Calculated properties

r2SCANh run on lead zirconium titanium oxide Pb2ZrTiO6 [#160] finished: volume of the conventional unit cell (hexagonal axes) = 402.6 Å³, number of atoms in the cell = 30
r2SCAN run on TaNSe [#14] finished: volume of the conventional unit cell (Z = 4) = 175.6 Å³
r2SCAN run on strontium calcium ruthenium oxide SrCa3Ru2O8 [#45] finished: volume of the conventional unit cell = 714.6 Å³, number of atoms in the cell = 56
PBEsol run on ThRhSi3 [I4mm] finished: volume of the conventional unit cell (10 atoms) = 172.0 Å³
r2SCAN run on Cd2SnGeP2As2 [#5] finished: volume of the conventional unit cell = 405.2 Å³, number of formula units Z = 2
PET-OMat-S (machine-learned potential) run on K2CaCdBi2 [P-4m2] finished: volume of the conventional unit cell = 225.4 Å³, number of atoms in the cell = 6
HSE06 run on strontium titanium tin oxide Sr3TiSnO7 [#107] finished: volume of the conventional unit cell (24 atoms) = 324.1 Å³
r2SCAN run on Ba4CoI2O12 [#166] finished: volume of the conventional unit cell (hexagonal axes, 57 atoms) = 806.0 Å³
HISS run on Y3In4Al2 intermetallic [#12] finished: volume of the conventional unit cell = 423.8 Å³, number of atoms in the cell = 18, volume per atom = 23.55 Å³
PBEsol run on Ti4HfSiN2 [#187] finished: volume of the conventional unit cell = 105.7 Å³, number of formula units Z = 1, volume per atom = 13.21 Å³
PET-OMat-S (machine-learned potential) run on BeTlCl3 [C2/m] finished: volume of the conventional unit cell (Z = 4) = 553.9 Å³, volume per atom = 27.69 Å³
r2SCAN+D3(BJ)-ATM run on CaInO2Cl [#12] finished: volume of the conventional unit cell (Z = 4) = 358.4 Å³, volume per atom = 17.92 Å³
r2SCAN run on marcasite NaO2 finished: volume of the conventional unit cell (6 atoms) = 78.96 Å³, volume per atom = 13.16 Å³
OFR2 run on calcium yttrium sulfide CaYS2 [#166] finished: volume of the conventional unit cell (hexagonal axes) = 255.1 Å³, number of atoms in the cell = 12, volume per atom = 21.26 Å³
HSE03 run on niobium sulfide NbS [#109] finished: volume of the conventional unit cell = 122.2 Å³, number of formula units Z = 4
GFN1-xTB (tight binding) run on tin silicide SnSi3 [#115] finished: volume of the conventional unit cell = 96.38 Å³, number of formula units Z = 1
LDA run on In4GaSbAs4 [#44] finished: volume of the conventional unit cell = 552.6 Å³, number of formula units Z = 2
MACE-MPA-0 (machine-learned potential) run on FeHg2Al3Ga3 intermetallic [#189] finished: volume of the conventional unit cell = 156.7 Å³, number of formula units Z = 1
r2SCAN run on LiCa2Si [P63/mmc] finished: volume of the conventional unit cell (Z = 2) = 192.1 Å³
PBEsol run on RuNiAl2 intermetallic [#123] finished: volume of the conventional unit cell (Z = 1) = 50.06 Å³
r2SCAN run on thorium iridium silicide Th2Ir3Si5 [#72] finished: volume of the conventional unit cell (40 atoms) = 692.4 Å³
HSE06 run on silver telluride Ag2Te [#14] finished: volume of the conventional unit cell = 306.7 Å³, number of formula units Z = 4, volume per atom = 25.56 Å³
r2SCAN run on Cu5ZnAl2 intermetallic [#141] finished: volume of the conventional unit cell = 395.2 Å³, number of atoms in the cell = 32, volume per atom = 12.35 Å³
r2SCAN run on Mg5Ag4Bi [P4/mmm] finished: volume of the conventional unit cell = 197.8 Å³, number of atoms in the cell = 10, volume per atom = 19.78 Å³